[r2SCAN meta-GGA] KNaLiPS4 (I-4): closest P–S contact distance = 2.05 angstrom, closest Li–S contact distance = 2.46 angstrom, closest Na–S contact distance = 2.79 angstrom, closest K–S contact distance = 3.28 angstrom
[r2SCAN meta-GGA] Ni9AlSn2 (P4/mmm, tetragonal): Vzz(Al) = -0.08 ×10²¹ V/m², quadrupole asymmetry parameter for aluminum = 0.00, modulus of the aluminum nuclear quadrupole coupling e²Qq/h = 0.269 MHz, highest NQR transition frequency for Al = 0.081 MHz, Vzz(Sn) = 1.70 ×10²¹ V/m², quadrupole asymmetry parameter for tin = 0.00
[r2SCAN meta-GGA] NaEuB12 (Fm-3m, cubic): L* = 52, a* = 0.00, CIELAB b* (+ yellow, − blue) = -14, chroma (C*ab) = 14
[HSE06 hybrid DFT] Ta4Ir5P5 (I-4), at 2 GPa: unit cell dimension a = 9.137 angstrom, lattice parameter c = 5.861 angstrom, calculated density = 12.49 g/cc, average nearest-neighbor distance ⟨dNN⟩ = 2.474 angstrom, shortest P–neighbor distance in the first coordination shell = 2.455 angstrom, longest P bond length in the first coordination shell = 2.980 angstrom
[r2SCAN meta-GGA] RhCu5Al6 (Cmmm, orthorhombic): volume-normalised absorption cross-section of a small spherical particle in water over 400–700 nm = 12 μm²/μm³, volume-normalised absorption cross-section of a small spherical particle in water over 700–1350 nm = 4.5 μm²/μm³
[r²SCAN with spin–orbit coupling] Rb2GeS3 (C2/m, monoclinic), electron carriers: peak relaxation-time-normalized power factor at 300 K = 5.0 ×10¹⁰ W/(m K² s), peak relaxation-time-normalized power factor at 600 K = 12 ×10¹⁰ W/(m K² s), peak relaxation-time-normalized power factor at 900 K = 15 ×10¹⁰ W/(m K² s)
[r²SCAN+rVV10 with HSE06 band edges] rhombohedral MgCN2 (01-12) on SiO2 (101) (P41212), fit 2: valence band discontinuity ΔEv (positive if higher in MgCN2) = 1.71 eV, conduction band discontinuity ΔEc (positive if higher in MgCN2) = -0.815 eV
[HSE06 hybrid DFT] PbCdSnS3 (P3m1, trigonal), neutral sulfur antisite on the lead site (S_Pb), periodic cell with 24 atoms: mean radial displacement of the defect's first coordination shell (positive outward) = 0.212 angstrom, maximum change in position of a host atom = 0.631 angstrom
[r2SCAN meta-GGA] BaNiSi (P213, cubic): E_f = -0.5 eV/atom
[PBEsol+DMFT] Hf6CoSe2 (P-62m, hexagonal): maximum dynamically screened moment of a d shell in the paramagnetic state = 0.087 μ_B, largest instantaneous d-shell magnetic moment = 1.439 μ_B, quasiparticle mass renormalization = 1.044
[r2SCAN meta-GGA] GdCuOTe (P4/nmm, tetragonal): modulus of the copper nuclear quadrupole coupling e²Qq/h = 3.43 MHz, highest NQR transition frequency for Cu = 1.71 MHz, Vzz(O) = 0.34 ×10²¹ V/m², quadrupole asymmetry parameter for oxygen = 0.00, modulus of the oxygen nuclear quadrupole coupling e²Qq/h = 0.208 MHz, highest NQR transition frequency for O = 0.062 MHz
[r²SCAN with HSE06 band edges] Ba2GeO4 (P21/c), Al on Ge's site (remark: further charges may be stable): PL band width W(300 K) for electron capture by the 0 state = 0.61 eV
[r²SCAN+rVV10] C20H24N6NiO4 (P-1, triclinic): C 2p electron count per atom (filled states) = 2.7, carbon 2p band centre (filled states only, valence band top at zero) = -5.40 eV, O 2p electron count per atom (filled states) = 4.5, oxygen 2p band centre (filled states only, valence band top at zero) = -4.66 eV
[r2SCAN meta-GGA] YMg3Co (P21/m, monoclinic): elastic constant C46 = 3.3 GPa
[r²SCAN+rVV10] NaBa2O (Cmme): modulus of the barium nuclear quadrupole coupling e²Qq/h = 93.3 MHz, highest NQR transition frequency for Ba = 49.5 MHz, Vzz(O) = -1.15 ×10²¹ V/m², quadrupole asymmetry parameter for oxygen = 0.11, modulus of the oxygen nuclear quadrupole coupling e²Qq/h = 0.709 MHz, highest NQR transition frequency for O = 0.212 MHz
[DFT-LDA] Y3Zn (P4/mmm, tetragonal): lowest zone-center optical phonon frequency (negative if imaginary) = 100.5 cm^-1
[r²SCAN+U+rVV10] InVF2 (R-3m, rhombohedral): optical dielectric constant (real part, 633 nm) = -7.8, imaginary permittivity ε″ at 633 nm = 1.6
[GGA-PBEsol] LaRu2B2 (Fddd, orthorhombic), (010) slab, film thickness 6.8 Å: electronic DOS in a window of about ±0.2 eV centered on the Fermi energy = 0.786 states/eV per atom
[r2SCAN meta-GGA] PtCuAgAu (P4mm): volume-normalised absorption cross-section of a small spherical particle in water over 400–700 nm = 21 μm²/μm³, volume-normalised absorption cross-section of a small spherical particle in water over 700–1350 nm = 4.3 μm²/μm³
[r2SCAN meta-GGA] Na2ZrSeS2 (C2/m, monoclinic): E_f = -1.7 eV/atom
[r²SCAN with HSE06 band edges] InGa7N8 (Cm, monoclinic), magnesium replacing gallium (Mg_Ga), position 2a, x/a = 0.09, y/b = 0, z/c = 0.67 (remark: further charges may be stable): (0/−1) charge transition level above the VBM = 0.20 eV, (0/−1) charge transition level below the CBM = 2.50 eV
[HSE06 with spin–orbit coupling] silica (C2221, orthorhombic), holes: thermoelectric power (TEP) at 900 K with doping of 1e+18 per cubic centimetre = 815 μV K⁻¹, thermoelectric power (TEP) at 900 K with doping of 1e+19 per cubic centimetre = 617 μV K⁻¹, thermoelectric power (TEP) at 900 K with doping of 1e+20 per cubic centimetre = 419 μV K⁻¹, thermoelectric power (TEP) at 900 K with doping of 1e+21 per cubic centimetre = 224 μV K⁻¹
[GGA-PBEsol] Ag2MgSiO4 (I-4): median energy of optical excitations = 7.264 eV
[r2SCAN meta-GGA] W2Rh5Ir (Amm2, orthorhombic): volume per atom = 14 Å3/atom